Simulation summary

the RPA on formation and cohesion (on r2SCAN's orbitals) run on Sc2FeRh4AlB2 in P4/mbm finished: formation energy by the RPA = -0.87 eV per atom, cohesive energy by the RPA = 5.78 eV per atom
the RPA on formation and cohesion (on r2SCAN's orbitals) run on AlTiTaO6 in P321 (remark: from hcp Ti) finished: formation energy by the RPA = -3.19 eV per atom
the RPA on formation and cohesion (on r2SCAN's orbitals) run on Mn15Co4Ga in P4/mmm (remark: from α-Mn and ferromagnetic hcp Co) finished: formation energy by the RPA = -0.01 eV per atom
the RPA on formation and cohesion (on r2SCAN's orbitals) run on Ge2Te3 in P-31m finished: formation energy by the RPA = -0.02 eV per atom, cohesive energy by the RPA = 2.90 eV per atom
the RPA on formation and cohesion (on r2SCAN's orbitals) run on LaPt6Ga4 in P-6m2 finished: formation energy by the RPA = -0.836 eV per atom